1. Y₅Mo₂O₁₂ (C2): r2SCAN+U maximum local moment m_max 0.71 μ_B, saturation magnetization 0.05 T, energy gain of the FM state over the most stable alternative spin configuration 116 meV per magnetic atom
2. NiRhTeO₆ (P4₂nm): DFT (r2SCAN) maximum local moment m_max 1.70 μ_B, saturation magnetization 0.37 T, energy gain of the FM state over the most stable alternative spin configuration 4 meV per magnetic atom
3. perovskite BaUS₃: DFT (r2SCAN) maximum local moment m_max 1.90 μ_B, saturation magnetization 0.16 T, energy gain of the FM state over the most stable alternative spin configuration 11 meV per magnetic atom
4. TaWO₄ (Cmmm): r2SCAN+U maximum local moment m_max 1.46 μ_B, saturation magnetization 0.00 T, energy gain of the FM state over the most stable alternative spin configuration -131 meV per magnetic atom
5. FeIn₂Ga₂O₆N (P6₃mc): r2SCAN+U maximum local moment m_max 3.69 μ_B, saturation magnetization 0.00 T, energy gain of the FM state over the most stable alternative spin configuration -354 meV per magnetic atom
6. MnFe₂Co (F4̄3m): DFT (r2SCAN) maximum local moment m_max 3.30 μ_B, saturation magnetization 2.55 T, spin polarization ratio at the Fermi energy (absolute value) 74 %, energy gain of the FM state over the most stable alternative spin configuration 92 meV per magnetic atom
7. Fe₈Al (I4/mmm): OFR2 maximum local moment m_max 2.26 μ_B, saturation magnetization 1.92 T, spin polarization ratio at the Fermi energy (absolute value) 10 %, energy gain of the FM state over the most stable alternative spin configuration 88 meV per magnetic atom
8. NiPtGeO₅ (P1): r2SCAN+U maximum local moment m_max 1.69 μ_B, saturation magnetization 0.00 T, energy gain of the FM state over the most stable alternative spin configuration -11 meV per magnetic atom